Calculated properties

1. La3SiN3Se2 [R-3, #148]: HSE06 hybrid DFT calculated band gap 3.12 eV
2. SnMgTh [I4/mmm, #139]: r2SCAN meta-GGA reflectance (450 nm) 52 %, reflectance (550 nm) 52 %, reflectance (633 nm) 52 %, reflectance (650 nm) 52 %
3. W6TaTi [P4/mmm, #123]: r2SCAN meta-GGA interband ε2 (3 eV) 19, interband ε2 (5 eV) 19
4. C20H18Fe3N4O18 [P-1]: r2SCAN+rVV10 elastic constant (C45) 0.7 GPa, elastic constant (C46) 3.3 GPa, elastic constant (C56) -0.3 GPa